{"compound": "β1-NiZn", "space_group": "P4/mmm", "method": "r2SCAN", "net spin moment [μB/atom]": 0.00}
{"compound": "GeSiC2", "space_group": "P-4m2", "method": "PBE", "softest optical mode frequency at q = 0 (negative if unstable) [cm⁻¹]": 285.4}
{"compound": "MgTiSe3", "space_group": "R-3", "method": "PBE", "average electron effective mass [m_0]": 1.04}
{"compound": "YCCl", "space_group": "C2/m", "method": "r²SCAN+rVV10", "sliding energy barrier [meV Å⁻²]": 0.98, "interlayer sliding barrier (at the harder gap if there are two) [meV Å⁻²]": 0.98}
{"compound": "Pd2Si", "space_group": "Fm-3m", "method": "PBEsol", "remark": "without LO-TO splitting", "highest optical phonon frequency at Γ [cm⁻¹]": 328}
{"compound": "NaGe", "space_group": "Cmcm", "method": "r2SCAN", "lowest plasma frequency ω_p along any direction [eV]": 3.19, "plasma frequency maximized over polarization directions [eV]": 5.10, "rms electron velocity at the Fermi level [10⁵ m/s]": 7.45, "electron mean free path–resistivity product λρ_0 [10⁻¹⁶ Ω m²]": 24.3, "ρ_0λ along the optimal transport axis [10⁻¹⁶ Ω m²]": 14.9, "resistivity times electron mean free path along the axis where the product is largest [10⁻¹⁶ Ω m²]": 38.6}
{"compound": "clinopyroxene CaZnGe2O6", "space_group": "C2/c", "method": "HSE06", "theoretical minimum direct band gap [eV]": 4.70, "mass density [g/cm^3]": 4.76, "energy relative to the most stable decomposition products [meV atom⁻¹]": 18}
{"compound": "Ge, doped with 10^19.95 cm⁻³ Ga, grown at 650 °C", "method": "HSE (25% exact exchange in Si, 33% in Ge)", "acceptor transition level relative to the VBM [eV]": 0.00983}